DFT results

DFT (PBEsol) predicts that the (10-10) surface of NaZn4Sb3 (P63/mmc) has an electron work function of 3.95 eV. r²SCAN shifted to the HSE06 gap predicts that Ca2OsIO6 (No. 12) has a long-wavelength limit of the optical refractive index n∞ of 2.73, an electronic dielectric constant of 7.45, a real part of the complex refractive index at 589 nm of 2.24, a Δn(λ → ∞) of 0.842, a birefringence at 589 nm of 1.026 and an E_onset (direct absorption, α = 1/μm) of 1.30 eV.